{"compound": "C₃Sn₂Ta₃Ti₂", "space_group": "P3m1, #156", "method": "PBEsol", "remark": "another spin order may be lower", "magnetic moment [μB/formula unit]": 0.92}
{"compound": "cesium platinum chromium sulfide (Cs₂PtCr₂S₄)", "space_group": "Fmmm, #69", "method": "PBE", "M_tot per f.u. [Bohr magnetons]": 0.00}
{"compound": "thallium molybdenum fluoride (TlMoF₄)", "space_group": "Immm, #71", "method": "r2SCAN", "M_tot per f.u. [Bohr magnetons]": 0.00}
{"compound": "iridium silicide (IrSi₃)", "space_group": "P6₃mc, #186", "method": "BLYP", "total moment μ_tot [μB per formula unit]": 0.00}
{"compound": "manganese niobium bromide (MnNbBr₆)", "space_group": "P-31m, #162", "method": "r²SCAN+rVV10", "total spin moment [μB per formula unit]": 4.00}
{"compound": "sodium magnesium arsenide (NaMg₄As₃)", "space_group": "R-3m, #166", "method": "PBE", "net magnetic moment [μB per formula unit]": 0.00}
{"compound": "NbNF", "space_group": "P4/mmm", "method": "r²SCAN+rVV10", "magnetic moment per formula unit [μB]": 0.00}
{"compound": "cobalt aluminum silicide (Co₆AlSi)", "space_group": "P4/mmm, #123", "method": "r2SCAN", "total moment μ_tot [μB per formula unit]": 9.03}